Simulation summary

formula	symmetry	case	method	remark	result
film of RuAl(110) on LaScO3(100)	-	-	r2SCAN+rVV10	this method failed a lab check: a work of adhesion's change between two substrates	work of separation 1.44 J m-2; work of adhesion (limited to the metal's work of cohesion) 1.44 J m-2; contact angle 118 deg
Be2Sn2AsP3	#5	p-type conduction	HSE06+SOC	-	peak relaxation-time-normalized power factor at 300 K 8.4 ×10¹⁰ W/(m K² s); peak relaxation-time-normalized power factor at 600 K 30 ×10¹⁰ W/(m K² s); peak relaxation-time-normalized power factor at 900 K 61 ×10¹⁰ W/(m K² s)
Sr4Nb3MoO12	Im-3m	-	HSE06	-	highest Mo on-site moment magnitude within atom-centered spheres 1.38 Bohr magnetons; highest Nb on-site moment magnitude within atom-centered spheres 0.23 Bohr magnetons
Mn3CoP4	#6	-	r²SCAN	-	⟨V_Bader⟩(Mn) 9.4 Å3; ⟨V_Bader⟩(Co) 9.8 Å3; ⟨V_Bader⟩(P) 14.7 Å3
Ti2CrPt	#225	-	r²SCAN	-	bulk modulus 202 GPa
Sr2(O2)F2	#12	(001) slab, outermost layer F, subsurface Sr	r²SCAN	-	vertical relaxation of surface fluorine (negative towards the centre of the slab) -0.03 Å
NaCl-type MgTe	-	-	r2SCAN+SOC	-	energy separation between the VBM and the split-off band 0.89 eV; hole-band spin splitting 0.00 meV; spin-splitting parameter α of the valence band 0.00 eV Å; spin-orbit-induced spin splitting in the conduction band 0.00 meV; conduction-band spin-splitting constant α 0.00 eV Å
NiAs-type ScTe	#194	-	r2SCAN+rVV10	without LO-TO splitting	highest phonon wavenumber at q = 0 (without LO–TO splitting) 219 cm⁻¹
tapiolite FeTa2O6	-	-	r2SCAN+U	-	specific heat capacity at 300 K 0.337 J/g·K
NOBrF4	#108	at 3 GPa	PET-OMAD-S+D3(BJ) (machine-learned potential)	-	frequency of the lowest Γ-point optical mode (negative values denote imaginary frequencies) 84.62 cm⁻¹
CuIn3P2Te2	#115	-	r2SCAN+rVV10 shifted to the HSE06 gap	-	real part of the refractive index at 589 nm with the electric field perpendicular to c 3.45; refractive index along the c axis at 589 nm 3.73
BaAg2IrBr8	#2	193Ir nuclear gamma resonance (NGR) spectrum	r2SCAN+rVV10	-	Ir isomer shift relative to Ir metal -1.61 mm/s